Computed values

r²SCAN+U run on F6Li2Mn2O (space group P-1) (remark: the magnetic order is undecided) finished: largest local moment = 3.32 μB, μ0M = 0.79 T, magnetic energy difference ΔE = E_other − EFM (lowest-energy other order) = 0.0 meV per magnetic atom
r2SCAN meta-GGA run on Mn5O8Zr (space group C222_1) finished: largest local moment = 4.04 μB, μ0M = 0.00 T, magnetic energy difference ΔE = E_other − EFM (lowest-energy other order) = -66 meV per magnetic atom